Calculated properties

| crystal | space group | functional | result |
|---|---|---|---|
| Ca-Cu-Ga-Al compound Ca2Cu3GaAl4 | P-4m2, #115 | r2SCAN | cell volume (Z = 1) 181.9 Å³; volume per atom 18.19 Å³ |
| Sr-Ga-Al compound Sr8Ga2Al | C2/m, #12 | r2SCAN | unit cell volume 855.1 Å³; number of formula units Z 2 |
| La3PTe2 | C2/m, #12 | r2SCAN | unit-cell volume (Z = 4) 768.7 Å³ |
| CF2Sc2 | P-3m1, #164 | r2SCAN | unit cell volume 62.80 Å³; number of formula units Z 1; volume per atom 12.56 Å³ |
| Ge6HfSi5 | P3m1, #156 | PET-MAD-S 1.6 (machine-learned potential) | unit cell volume 269.5 Å³; number of atoms in the cell 12 |
| Cs-In compound CsIn3 | I-4m2, #119 | r2SCAN | unit cell volume (24 atoms) 859.7 Å³ |
| Ba-Ag-Zn compound Ba8AgZn2 | C2/m, #12 | r2SCAN | unit cell volume (Z = 2) 988.7 Å³; volume per atom 44.94 Å³ |
| Ce5Sn3 | I4/mcm | r²SCAN+rVV10 | unit-cell volume 980.8 Å³; number of formula units Z 4; volume per atom 30.65 Å³ |